DFT results

* monoclinic Y$_2$Ru$_2$Si (C2/c): DFT (r2SCAN) unit-cell volume 392.4 Å³, number of formula units Z 4
* monoclinic In$_3$Ga$_4$SbAs$_6$ (Cm): DFT (PBEsol) unit-cell volume (Z = 2) 719.8 Å³, volume per atom 25.71 Å³
* rhombohedral HgCdSTe (R3m): DFT-LDA unit-cell volume (hexagonal axes) 342.2 Å³, number of formula units Z 3
* AcLaLi4K2As4 (C2/m, no. 12): DFT (r2SCAN) unit-cell volume (Z = 2) 609.1 Å³
* cubic Sn$_4$SeS$_3$ (Pm$\bar{3}$m): DFT (PBE) unit-cell volume 204.4 Å³, number of atoms in the cell 8, volume per atom 25.55 Å³
* MoTi2CN2 (#156): DFT (PBEsol) unit-cell volume (6 atoms) 57.78 Å³, volume per atom 9.631 Å³
* monoclinic TbErNCl$_3$ (C2/m): r2SCAN+rVV10 unit-cell volume 526.3 Å³, number of formula units Z 4, volume per atom 21.93 Å³
* rhombohedral Sr$_4$Tc$_5$O$_{15}$ (R$\bar{3}$m): DFT (r2SCAN) unit-cell volume (hexagonal axes) 900.0 Å³, number of atoms in the cell 72, volume per atom 12.50 Å³
* trigonal nickel perrhenate (NiRe$_2$O$_8$) (P$\bar{3}$m1): r2SCAN+U unit-cell volume (Z = 1) 175.7 Å³
* orthorhombic PbGa$_2$O$_4$ (Ama2): MACE-MPA-0 (machine-learned potential) unit-cell volume (28 atoms) 445.1 Å³, volume per atom 15.90 Å³
* rhombohedral rubidium niobate (RbNbO$_3$) (R3m): MS-PBEl unit-cell volume (hexagonal axes) 215.9 Å³, number of formula units Z 3
* AgZnTe2 (Fdd2): PET-OMAD-S (machine-learned potential) unit-cell volume 926.6 Å³, number of atoms in the cell 32
* tetragonal Hf$_5$RhCo$_4$ (P4/mmm): DFT (r2SCAN) unit-cell volume (Z = 1) 155.8 Å³
* orthorhombic Sc$_2$ZnAl (Pmma): BEEF-vdW unit-cell volume 152.7 Å³, number of atoms in the cell 8
* elpasolite-type Rb$_2$NaAlF$_6$: DFT (r2SCAN) unit-cell volume 563.5 Å³, number of formula units Z 4
* triclinic C$_6$H$_7$CdI$_2$NO (P$\bar{1}$): r2SCAN+rVV10 unit-cell volume (Z = 2) 531.0 Å³, volume per atom 14.75 Å³
* hexagonal CoCu$_3$In$_2$ (P6$_3$/mmc): DFT (r2SCAN) unit-cell volume (Z = 2) 177.0 Å³
* rock-salt LaTe (Fm-3m): AM05 unit-cell volume 261.9 Å³, number of formula units Z 4
* Ni2GeSi (Pmc21): DFT (PBE) unit-cell volume 103.8 Å³, number of formula units Z 2, volume per atom 12.97 Å³
* monoclinic CaAuInO$_4$ (C2/c): DFT (r2SCAN) unit-cell volume (28 atoms) 426.7 Å³, volume per atom 15.24 Å³
* Al2GaInO6 (#146): DFT (PBEsol) unit-cell volume (hexagonal axes) 294.2 Å³, number of formula units Z 3
* 2H-YCuO$_2$: MS-PBEl unit-cell volume 125.2 Å³, number of atoms in the cell 8
* tetragonal W$_2$Nb$_2$Si$_7$Ge (I4mm): hybrid DFT (HSE06) unit-cell volume (24 atoms) 337.9 Å³
* monoclinic CuBi$_2$F$_8$ (C2/m): SevenNet-l3i5 (machine-learned potential) unit-cell volume 321.4 Å³, number of formula units Z 2
* ErPt$_2$ Laves phase: BEEF-vdW unit-cell volume 455.3 Å³, number of formula units Z 8, volume per atom 18.97 Å³
* La3AlSn2 (Pnma): DFT (r2SCAN) unit-cell volume (24 atoms) 751.9 Å³
* Sc3MgN (Pm): DFT (r2SCAN) unit-cell volume 191.3 Å³, number of formula units Z 2
* trigonal Co$_3$Pd$_5$Ni$_2$ (P3m1): DFT (PBE) unit-cell volume (10 atoms) 133.6 Å³
* tetragonal SnTe$_3$ (P4/nmm): hybrid DFT (HSE06) unit-cell volume 253.9 Å³, number of atoms in the cell 8, volume per atom 31.74 Å³
* tetragonal Mg$_2$Au$_2$Al (I4mm): DFT (r2SCAN) unit-cell volume (Z = 2) 174.4 Å³
* cubic Ca$_3$SiO (Pm$\bar{3}$m): DFT (PBEsol) unit-cell volume (Z = 1) 101.0 Å³, volume per atom 20.20 Å³
* trigonal Zn$_5$HgTe$_6$ (P31m): DFT (PBEsol) unit-cell volume (Z = 1) 347.2 Å³, volume per atom 28.93 Å³